First-principles data

compound, space group, case, method, remark, result
TiLiF5, C2/c, Mg at the Li position (MgLi), r2SCAN with HSE06 band edges, further charges may be stable, "spectral width of the emission at T = 300 K (h⁺ capture, initial q = 0) 0.83 eV"
InPdRuSc, F-43m, -, r2SCAN, -, CIE 1976 lightness 74; a* coordinate in CIELAB color space -3; CIE b* 1; C* value in CIELAB color space 3
Y3N2, R-3m, -, r2SCAN+rVV10, -, exfoliation energy per unit area 145.7 meV/Å^2; exfoliation energy per unit area without the van der Waals term 129.10 meV/Å^2
hexagonal Zn (0001) on rhombohedral SrUO4 (01-12), -, -, r2SCAN+rVV10, -, minimum distance across the interface d_min 1.99 Å; interfacial dipole shift 0.05 eV
Ni3Ge2, Pmma, -, MACE-MPA-0 (machine-learned potential), -, bulk modulus 149 GPa
LaNb7O12, P21/c, -, r2SCAN, -, volume 12.5 Å³/atom
chalcopyrite CuGaTe2, I-42d, "+1.5% uniaxial strain along [001], other dimensions held", r2SCAN, -, lowest ω_opt(Γ) (< 0 if imaginary) 60.76 cm⁻¹
Rh2GeSb, Pmc21, -, TPSS, -, electronic density of states near the Fermi level (within about 0.2 eV) 0.179 states/eV per atom
Sn7Co2Y3, Cmmm, -, r2SCAN, -, average atomic basin volume of yttrium from Bader analysis 17.5 Å3; average atomic basin volume of cobalt from Bader analysis 16.2 Å3; average atomic basin volume of tin from Bader analysis 27.2 Å3
K2NiF4-type Ca2GeO4, I4/mmm, hole carriers, r2SCAN with spin–orbit coupling, -, thermoelectric power at 600 K and a carrier density of 1e+18 cm⁻³ 721 μV/K; thermoelectric power at 600 K and a carrier density of 1e+19 cm⁻³ 523 μV/K; thermoelectric power at 600 K and a carrier density of 1e+20 cm⁻³ 327 μV/K; thermoelectric power at 600 K and a carrier density of 1e+21 cm⁻³ 146 μV/K
AlAg2BO4, I-4, -, PBEsol, doubtful, direction-averaged hole mass m_h (harmonic mean) 3.617 m_0
bilayer Cu3Se2O6Cl2, -, -, r2SCAN+rVV10, -, reversible work of separation per unit interface area 0.288 J/m²; interlayer shear force constant per unit area 23.7 GPa/nm; interlayer gap d_gap (nucleus to nucleus) 1.835 Å
Al2Pt9Mg, P4/mmm, -, r2SCAN, -, average atomic basin volume of magnesium from Bader analysis 4.9 Å3; average atomic basin volume of platinum from Bader analysis 18.1 Å3; average atomic basin volume of aluminum from Bader analysis 5.1 Å3
a-Zn0.46In0.26Si0.15Mg0.13O1.28, -, -, r2SCAN+rVV10, a learned potential made the glass; this method failed its lab check; its conductivities tend to be low, AF thermal conductivity at 100 K 0.428 W/mK; AF thermal conductivity at 150 K 0.559 W/mK; AF thermal conductivity at 200 K 0.646 W/mK; AF thermal conductivity at 250 K 0.705 W/mK; AF thermal conductivity at 400 K 0.795 W/mK; AF thermal conductivity at 500 K 0.823 W/mK
Ta2O2N, P-3, -, r2SCAN, -, mass density 11.64 g/cc; formation energy with respect to competing phases 112 meV per atom; atomisation energy per atom 7.45 eV/atom; DOS(E_F) 0.09 per eV per atom
BaK2Rb3Br6, C2/m, -, r2SCAN+rVV10, -, R(450 nm) 4 %; R(550 nm) 3 %; R(633 nm) 2 %; R(650 nm) 2 %
CaMgTi2O6, C2/c, -, r2SCAN, -, average atomic basin volume of calcium from Bader analysis 12.5 Å3; average atomic basin volume of magnesium from Bader analysis 5.5 Å3; average atomic basin volume of titanium from Bader analysis 7.8 Å3; average atomic basin volume of oxygen from Bader analysis 17.3 Å3
BiEu2CaNa3Sb2, Amm2, -, r2SCAN+rVV10, -, density of states effective mass for electrons 0.52 m_0; N_c at 300 K 9.4e+18 cm^-3; gap to the next-higher conduction band in the same spin channel 0.45 eV; hole mass 2.2 m_0; hole density-of-states effective mass 2.9 m_0; effective density of states for holes at T = 300 K 1.2e+20 cm^-3
C15H16N5O3, P-1, -, r2SCAN+rVV10, -, "m*_h,a 17 m_0"
Cu2Y4S, C2/m, -, r2SCAN, -, C11 94.3 GPa; C12 52.5 GPa; C13 52.3 GPa; C22 107 GPa; C23 49.7 GPa; C33 111 GPa
TbSF, P4/nmm, "Br at the S position (BrS), at the allowed chemical potentials that minimize its formation energy", r2SCAN with HSE06 band edges, -, ΔH_f (E_F = E_VBM + E_g/2) -0.86 eV
C2H7N3O3, Pna21, -, r2SCAN with spin–orbit coupling, -, VB spin splitting 0.00 meV; spin-orbit-induced spin splitting in the conduction band 0.00 meV
ZnCd2Se3, Imm2, -, Stillinger-Weber (force field), -, lowest ω_opt(Γ) (< 0 if imaginary) 88.26 cm⁻¹
TaTiC2, P4/mmm, -, r2SCAN, -, "ratio of the second-largest to the largest principal plasma energy 1; α_sol (flat surface) 47 %; T_vis (daylight, 10 nm thick film) 46 %; −ε′/ε″ (633 nm) 0.00; reflectance at 633 nm 32 %; polarised reflectance contrast ΔR at 633 nm 2 points"
Hg2CuNaF8, Cmmm, -, r2SCAN shifted to the HSE06 gap, -, computed absorption onset energy minus bandgap 0.04 eV; direct absorption onset at α = 10 μm⁻¹ 2.78 eV; direct-transition absorption coefficient α(589 nm) 0.00 per μm; limiting efficiency of a 0.5-micrometre-thick solar cell based on the direct absorption spectrum 10.1 %
"a-Hf–Si–N–O (18.2 at.% Hf, 18.2 at.% Si, 18.2 at.% N and 45.5 at.% O)", -, "interstitial N (N_i), arithmetic mean over sites, Fermi level at E_V, with respect to molecular N2", HSE06, this method failed its lab check in oxides; a learned potential made the glass, formation energy E^f[X^q] at q = +1 0.46 eV; formation energy E^f[X^q] at q = 0 2.38 eV; formation energy E^f[X^q] at q = -1 4.57 eV; formation energy E^f[X^q] at q = -2 7.34 eV; formation energy E^f[X^q] at q = -3 9.21 eV
Y5CaTe6, C2/m, -, r2SCAN+rVV10, "metallic, and in good metals electrons carry most of the heat", "B/G ratio 2.23; longitudinal elastic wave velocity (v_l) 4.15 km/s; v_t 2.19 km/s; average acoustic velocity 2.45 km/s; θ_Debye 237 K; κ_L,min 0.50 W/mK"
ordered CuScSe0.5S0.5Te, C2, -, MACE-MPA-0+D3(BJ) (machine-learned potential), without LO-TO splitting, maximum zone-center phonon frequency (no LO-TO splitting) 330 cm⁻¹
K2NaNbSe4, I-42m, -, PBEsol, -, volume 28.9 Å³/atom
ZrScSi, P31m, "Ge at the Si position (GeSi) (next to 6 Sc and 3 Zr), substituted fraction x = 1/18", LDA, doubtful: it includes the strain energy of another functional's geometry, ΔE_sub -0.12 eV
Al12Zn3Pd, P4/mmm, -, r2SCAN, -, λ at the reflectance dip 650 nm; minimum reflectance of the dip 79 %
marcasite-type FeSe2, -, -, B3LYP, -, stiffness matrix element C33 182 GPa; stiffness matrix element C44 68.4 GPa; stiffness matrix element C66 96.5 GPa